Simulation summary

monoclinic Y4AsSbBi2 (P2/m); PBEsol; unit cell volume: 225.4 Å³; number of formula units Z: 1
orthorhombic Sr2SnTiO6 (Pmm2); rigid-ion Morse (force field) (remark: doubtful); unit cell volume: 127.8 Å³; number of formula units Z: 1; volume per atom: 12.78 Å³